Simulation summary

At the r²SCAN level, orthorhombic MgScCrS4 [Imma] shows a phonon MFP at 50% of cumulative κL at 300 K from the Boltzmann transport equation with r2SCAN of 135.3 nm and a τ_4ph⁻¹/τ_tot⁻¹ for heat-carrying modes (r2SCAN-BTE, T = 300 K) of 5.6 %. At the r²SCAN+rVV10 level, tetragonal Na4NpO5 [I4/m] shows a phonon MFP at 50% of cumulative κL at 300 K from the Boltzmann transport equation with r2SCAN of 50.8 nm and a τ_4ph⁻¹/τ_tot⁻¹ for heat-carrying modes (r2SCAN-BTE, T = 300 K) of 13.6 %.